DFT results

r²SCAN+rVV10 predicts that Sn2TeSe2 (space group R-3m) has a nearest-neighbour Sn–Se distance of 2.77 Å and a nearest-neighbour Sn–Te distance of 3.09 Å. DFT-r2SCAN predicts that SrCaNi10 (space group Pmmm) has a Ni–Ni nearest-neighbor distance of 2.38 Å, a nearest-neighbour Ca–Ni distance of 2.80 Å and a nearest-neighbour Sr–Ni distance of 2.89 Å.